First-principles data

formula  symmetry  case  method  remark  result  experiment
6H-GaAs  P63mc  (10-10) surface plane  r2SCAN+rVV10  -  specific surface energy 0.9 J m⁻²  GaAs (F-43m): surface energy = 0.73 J/m² (single crystal, (110) face, indentation bend fracture)
silver cobalt manganese chloride AgCoMnCl6  P-31c  -  r2SCAN+U  -  m(Ag) -0.19 Bohr magnetons; m(Co) 2.67 Bohr magnetons; m(Mn) 4.20 Bohr magnetons  -
intermetallic CrMn2Co  Fm-3m  -  r²SCAN  -  Im ε_inter at ħω = 3 eV 23; Im ε_inter at ħω = 5 eV 8.8  -
magnesium nickel oxide MgNi2O3  Cmmm  -  PET-OMat-S (machine-learned potential)  -  average volume per atom 11 A^3/atom  -
praseodymium gallium oxide Pr4Ga2O9  P21/c  missing Ga atom (VGa), at (0.28, 0.69, 0.87) on a 4e lattice site  r2SCAN with HSE06 band edges  further charges may be stable; 4f levels left out  transition level ε(+/0) measured from the VBM 1.44 eV; transition level ε(+/0) measured down from the CBM 3.71 eV; transition level ε(0/3−) measured from the VBM 2.35 eV; transition level ε(0/3−) measured down from the CBM 2.81 eV  -
niobium vanadium oxide NbV2O7  Pa-3  -  r2SCAN+U  -  m(Nb) 0.14 Bohr magnetons; m(V) 0.34 Bohr magnetons  -
intermetallic BaRuInGa2  P4/mmm  -  r²SCAN  -  Im ε_inter at ħω = 0.5 eV 0.37; Im ε_inter at ħω = 0.75 eV 3.2; Im ε_inter at ħω = 1 eV 7.3; Im ε_inter at ħω = 1.25 eV 10; Im ε_inter at ħω = 1.5 eV 11; Im ε_inter at ħω = 2 eV 17  -
LaNi4Cu  P-6m2  (21-30) surface  r²SCAN  -  specific surface energy 1.8 J m⁻²  -
ZrSe3 on HgI2  -  -  r2SCAN+rVV10  -  interlayer binding energy per unit area 10.8 meV/Å^2; interlayer distance 3.64 Å; interfacial dipole step ΔV -0.0198 eV  -
LiAsF6  R-3  -  r2SCAN shifted to the HSE06 gap  -  refractive index in the long-wavelength limit 1.41; electronic dielectric constant 2.00; index of refraction n for 589 nm light 1.42; long-wavelength birefringence 0.000; Δn(589 nm) 0.000; Abbe's number 110  -
LaSeS  P4/nmm  -  r²SCAN  -  absorption cross section per unit volume of a small sphere in water from 400 to 700 nm 28 μm²/μm³; absorption cross section per unit volume of a small sphere in water from 700 to 1350 nm 2.8 μm²/μm³  -
In2Se3-tet/MoSi2N4 heterobilayer  -  -  r2SCAN+rVV10 with HSE06 band edges  -  conduction-band edge of In2Se3-tet above that of MoSi2N4 -0.390 eV  -
Mn4Co3Pt  Pmmm  -  r²SCAN  metallic, and in good metals electrons carry most of the heat  bulk/shear modulus ratio 1.97; longitudinal sound velocity v_L 5.74 km s⁻¹; v_t 3.16 km s⁻¹; average sound velocity 3.52 km s⁻¹; Debye characteristic temperature 452 K; minimal lattice thermal conductivity (k_min) 1.2 W/(m·K)  -
intermetallic Hf3NbGa2  Cmmm  -  r²SCAN  -  shortest Hf–Ga distance 2.82 Å; shortest Hf–Nb distance 2.87 Å  -
zeolite ABW-type LiZnAsO4·H2O  -  -  r2SCANh  -  computed smallest direct gap 5.14 eV; crystal density 3.31 g cm⁻³; energy relative to the most stable decomposition products 15 meV/atom  -
Zr3NiIrCuAl3  P-6  -  r²SCAN  -  DOS(E_F) 0.30 per eV per atom  -
zincospiroffite (Zn2Te3O8)  -  negative charge carriers (e⁻)  HSE06 + SOC  -  thermoelectric power at 900 K and a carrier density of 1e+18 cm⁻³ -754 μV K⁻¹; thermoelectric power at 900 K and a carrier density of 1e+19 cm⁻³ -556 μV K⁻¹; thermoelectric power at 900 K and a carrier density of 1e+20 cm⁻³ -357 μV K⁻¹; thermoelectric power at 900 K and a carrier density of 1e+21 cm⁻³ -159 μV K⁻¹  -
ordered Sr0.5Ca0.5Ga2O4  Imm2  temp. 300 K  r²SCAN  -  intragranular κ_lat along the a axis (grain size 100 nm) 1.5 W/(m·K); lattice thermal conductivity along the b axis within a single 100 nm grain 1.4 W/(m·K); c-axis lattice thermal conductivity of a single 100 nm grain 1.5 W/(m·K)  -
intermetallic TaZr3Co4  Pmmm  -  LDA  -  D(E) averaged from about 0.2 eV below to about 0.2 eV above E_F 1.150 states/eV per atom; largest atomic spin magnetic moment 0.001 Bohr magnetons  -
MnGaTeO6  C2/c  -  r2SCAN+U  -  hull distance 80 meV/atom; crystal density 6.02 g cm⁻³; formation enthalpy with spin-orbit coupling -1.631 eV/atom  -
intermetallic Ca4Mg2Ag5  Ibam  -  r²SCAN  -  DOS(E_F) 0.52 per eV per atom  -
BaSrAlNbO6  F-43m  interstitial F  r2SCAN, against HSE06's band edges  -  donor level below the CBM 2.14 eV; acceptor energy level E_A measured from the top of the valence band 2.35 eV; distance of the deepest charge transition level from the closer band edge 2.14 eV  -
CaMg2Au4  I4/mmm  -  r²SCAN  -  bulk elastic modulus 85 GPa  -
Hf3BSe3  P21/m  -  r²SCAN  -  plasma frequency 2.52 eV; Fermi velocity v_F (rms) 4.77 ×10⁵ m/s; interconnect figure of merit ρλ 38.9 ×10⁻¹⁶ Ω m²; lowest plasma frequency ω_p 1.47 eV; ħω_p (max) 3.84 eV; ρλ along the most favorable axis 17.6 ×10⁻¹⁶ Ω m²  -
intermetallic La11Mg9Ni4  Cmmm  -  r²SCAN  -  heat of formation -0.2 eV/atom  -
Ba2CoTaO6  Immm  -  r2SCAN+U  -  electron occupation of the 2p subshell per oxygen atom 5.1; O 2p-band center vs. VBM (occupied states) -1.93 eV  -
K2Pt(NO2)4Br2  P21/c  -  r²SCAN  -  size of the Br NMR quadrupolar coupling C_Q 446 MHz; maximum bromine nuclear quadrupole resonance (NQR) frequency 223 MHz  -
Ti2Co2Ag  Immm  -  PBEsol  -  polycrystalline longitudinal sound velocity 5.135 km s⁻¹; transverse sound velocity v_t of the polycrystalline aggregate 2.017 km s⁻¹; Debye temperature derived from elastic moduli 283.1 K  -
strontium lead oxide Sr2PbO4  Pbam  hole carriers  r2SCAN + SOC  -  (PF/τ)_max (300 K) 12 ×10¹⁰ W/(m K² s); (PF/τ)_max (600 K) 23 ×10¹⁰ W/(m K² s); (PF/τ)_max (900 K) 25 ×10¹⁰ W/(m K² s)  -
ordered BeMgSe1.5Te0.5  R3m  under uniaxial strain of +2% in the [1-100] direction  r²SCAN  -  average volume per atom 23 A^3/atom  -
calcite (CaCO3)  -  H interstitial defect (H_{i})  derived from HSE06, and from the study of a defect (r2SCAN, against HSE06's band edges)  -  defect formation energy of hydrogen in the +1 charge state at the hydrogen donor transition level 1.92 eV  -
Na3Th2PuN6  C2/m  -  r2SCAN shifted to the HSE06 gap  -  589 nm index of refraction with vibration direction nearly normal to (001) 2.68; index of refraction for b-polarized light (589 nm) 3.53; index of refraction at 589 nm along a principal axis tilted 4° from a 3.57  -